compound  symmetry  theory  result
NiYTe4  P4/nmm  r2SCAN+rVV10  width of the energy window where the principal components of Re ε differ in sign 1.31 eV; C* (CIE L*C*h) 12; CIE L* 72; colour coordinate a* 3; colour coordinate b* 12; lowest of the three principal plasma energies 0.21 eV
Hg2MgSr  P4/mmm  r²SCAN  width of the energy window where the principal components of Re ε differ in sign 0.00 eV; C* (CIE L*C*h) 16; CIE L* 88; colour coordinate a* -3; colour coordinate b* 16; lowest of the three principal plasma energies 4.53 eV
L12 InMg3  -  r²SCAN  width of the energy window where the principal components of Re ε differ in sign 0.00 eV; C* (CIE L*C*h) 3; CIE L* 92; colour coordinate a* 3; colour coordinate b* -1; lowest of the three principal plasma energies 7.81 eV
ZnPt2Li2Ge2  Pmm2  r²SCAN  width of the energy window where the principal components of Re ε differ in sign 0.00 eV; C* (CIE L*C*h) 37; CIE L* 87; colour coordinate a* -2; colour coordinate b* 37; lowest of the three principal plasma energies 6.31 eV
In2Mg2Li  C2/m  r²SCAN  width of the energy window where the principal components of Re ε differ in sign 0.00 eV; C* (CIE L*C*h) 5; CIE L* 89; colour coordinate a* -2; colour coordinate b* -4; lowest of the three principal plasma energies 5.86 eV
ThBiN  P4/nmm  r2SCAN+rVV10  width of the energy window where the principal components of Re ε differ in sign 1.64 eV; C* (CIE L*C*h) 12; CIE L* 74; colour coordinate a* 3; colour coordinate b* 11; lowest of the three principal plasma energies 1.20 eV
PtAuGa4  P4/mmm  r²SCAN  width of the energy window where the principal components of Re ε differ in sign 0.00 eV; C* (CIE L*C*h) 13; CIE L* 81; colour coordinate a* 10; colour coordinate b* 8; lowest of the three principal plasma energies 7.49 eV
PdHgPb  F-43m  r²SCAN  width of the energy window where the principal components of Re ε differ in sign 0.00 eV; C* (CIE L*C*h) 10; CIE L* 89; colour coordinate a* -1; colour coordinate b* 10; lowest of the three principal plasma energies 6.99 eV
Al2Ga3Ba  I4/mmm  r²SCAN  width of the energy window where the principal components of Re ε differ in sign 0.06 eV; C* (CIE L*C*h) 5; CIE L* 82; colour coordinate a* 5; colour coordinate b* -2; lowest of the three principal plasma energies 1.81 eV
Co3LuB2  P6/mmm  r²SCAN  width of the energy window where the principal components of Re ε differ in sign 0.00 eV; C* (CIE L*C*h) 7; CIE L* 76; colour coordinate a* 4; colour coordinate b* 5; lowest of the three principal plasma energies 2.66 eV
Bi3SrTe4  Pm-3m  r²SCAN  width of the energy window where the principal components of Re ε differ in sign 0.00 eV; lowest of the three principal plasma energies 7.84 eV
Rh4As  Cmmm  r²SCAN  width of the energy window where the principal components of Re ε differ in sign 0.00 eV; C* (CIE L*C*h) 1; CIE L* 84; colour coordinate a* -1; colour coordinate b* 0.00; lowest of the three principal plasma energies 3.56 eV
Zr6RuTe2  P-62m  r²SCAN  width of the energy window where the principal components of Re ε differ in sign 0.00 eV; C* (CIE L*C*h) 3; CIE L* 79; colour coordinate a* 0.00; colour coordinate b* 3; lowest of the three principal plasma energies 2.14 eV
SnGaAu  P213  r2SCAN+rVV10  width of the energy window where the principal components of Re ε differ in sign 0.00 eV; C* (CIE L*C*h) 2; CIE L* 89; colour coordinate a* 1; colour coordinate b* -2; lowest of the three principal plasma energies 6.56 eV
Sn2Mg2Ba  P4/nmm  r²SCAN  width of the energy window where the principal components of Re ε differ in sign 0.83 eV; C* (CIE L*C*h) 8; CIE L* 75; colour coordinate a* -3; colour coordinate b* -7; lowest of the three principal plasma energies 0.51 eV
Ga6MgCaB2  P3m1  r²SCAN  width of the energy window where the principal components of Re ε differ in sign 0.00 eV; C* (CIE L*C*h) 0.00; CIE L* 92; colour coordinate a* 0.00; colour coordinate b* 0.00; lowest of the three principal plasma energies 1.80 eV
Mg6SbP2  Immm  r²SCAN  width of the energy window where the principal components of Re ε differ in sign 0.66 eV; C* (CIE L*C*h) 9; CIE L* 71; colour coordinate a* -4; colour coordinate b* 8; lowest of the three principal plasma energies 2.45 eV
Al3Zn2Ca  P6/mmm  r²SCAN  width of the energy window where the principal components of Re ε differ in sign 0.00 eV; C* (CIE L*C*h) 5; CIE L* 85; colour coordinate a* 4; colour coordinate b* -3; lowest of the three principal plasma energies 6.53 eV
Co2LuSiC  Cmcm  r2SCAN+rVV10  width of the energy window where the principal components of Re ε differ in sign 0.00 eV; C* (CIE L*C*h) 3; CIE L* 77; colour coordinate a* 1; colour coordinate b* 3; lowest of the three principal plasma energies 2.83 eV
Ga2Pt2MgGe  P-4m2  r²SCAN  width of the energy window where the principal components of Re ε differ in sign 0.00 eV; C* (CIE L*C*h) 21; CIE L* 85; colour coordinate a* 3; colour coordinate b* 21; lowest of the three principal plasma energies 6.21 eV
Mg2BaSi2  I4/mmm  r²SCAN  width of the energy window where the principal components of Re ε differ in sign 0.00 eV; C* (CIE L*C*h) 1; CIE L* 74; colour coordinate a* 1; colour coordinate b* -1; lowest of the three principal plasma energies 1.69 eV
TlMg3Sr  P4/nmm  r²SCAN  width of the energy window where the principal components of Re ε differ in sign 0.09 eV; C* (CIE L*C*h) 3; CIE L* 85; colour coordinate a* 1; colour coordinate b* -3; lowest of the three principal plasma energies 1.53 eV
niobium diantimonide (NbSb2)  C2/m  r2SCAN+rVV10  width of the energy window where the principal components of Re ε differ in sign 0.00 eV; C* (CIE L*C*h) 3; CIE L* 75; colour coordinate a* 1; colour coordinate b* -3; solar absorptance of a flat surface 51 %
LiGe  P2/m  r²SCAN  width of the energy window where the principal components of Re ε differ in sign 0.00 eV; C* (CIE L*C*h) 3; CIE L* 85; colour coordinate a* 0.00; colour coordinate b* -3; lowest of the three principal plasma energies 3.88 eV
ordered Ba0.5Sr0.5Mg2  P63mc  r²SCAN  width of the energy window where the principal components of Re ε differ in sign 0.00 eV; C* (CIE L*C*h) 7; CIE L* 83; colour coordinate a* 7; colour coordinate b* 2; lowest of the three principal plasma energies 2.44 eV
PtBi2  P31m  r2SCAN+rVV10  width of the energy window where the principal components of Re ε differ in sign 0.00 eV; C* (CIE L*C*h) 1; CIE L* 83; colour coordinate a* -1; colour coordinate b* 1; lowest of the three principal plasma energies 3.05 eV
Be2CuNi  Fm-3m  r²SCAN  width of the energy window where the principal components of Re ε differ in sign 0.00 eV; C* (CIE L*C*h) 16; CIE L* 84; colour coordinate a* -2; colour coordinate b* 16; lowest of the three principal plasma energies 8.56 eV
YCu  Pm-3m  r²SCAN  width of the energy window where the principal components of Re ε differ in sign 0.00 eV; C* (CIE L*C*h) 7; CIE L* 68; colour coordinate a* 5; colour coordinate b* 5; lowest of the three principal plasma energies 5.35 eV